First-principles data

SnSi₂ (I4/mmm) by PW91 -> unit cell volume 119.9 Å³, number of atoms in the cell 6
WMoS₃Se (P2/m) by r2SCAN+D3(BJ) -> unit cell volume (12 atoms) 222.9 Å³
W₂Ti₂CuAl₃ (P4mm) by HSE06 -> conventional cell volume (Z = 1) 121.3 Å³
NbMo₇ (P4/mmm) by MACE-MPA-0 (machine-learned potential) -> unit-cell volume (Z = 1) 127.8 Å³
ordered In₀.₅Ga₁.₅O₃ (R3) by PBEsol -> unit cell volume (hexagonal axes, 30 atoms) 312.0 Å³
YNiGa₄ (Cmcm) by r2SCAN -> cell volume 403.4 Å³, number of formula units Z 4
AgRh3NiPt4 (Fmm2) by HSE06 (remark: doubtful) -> cell volume (Z = 4) 530.9 Å³
MgPb₃Se₂Te₂ (Cmmm) by PBEsol -> volume of the conventional unit cell 466.1 Å³, number of atoms in the cell 16
Sc₂Pd₂In (P4₂/mnm) by r2SCAN -> cell volume V 379.6 Å³, number of formula units Z 4
Ba4Zn2O (P4/nmm) by r2SCAN -> unit cell volume 461.6 Å³, number of atoms in the cell 14
Ti₃Tc₂Al (P4/mmm) by r2SCAN -> volume of the conventional unit cell 91.56 Å³, number of formula units Z 1, volume per atom 15.26 Å³
Ca3Sb2P (P63) by PBEsol -> unit cell volume 346.4 Å³, number of atoms in the cell 12
Cu₂HgGeTe₄ (Pmn2₁) by r2SCAN -> cell volume V (Z = 2) 458.8 Å³
La₄Ni₃Ge (Amm2) by r2SCAN -> volume of the unit cell (Z = 2) 388.2 Å³
Rb₂InPuBr₆ (P2₁/c) by r2SCAN+U -> cell volume 782.2 Å³, number of atoms in the cell 20
FeIr₂Co₄ (Amm2) by r2SCAN -> unit cell volume 340.4 Å³, number of formula units Z 4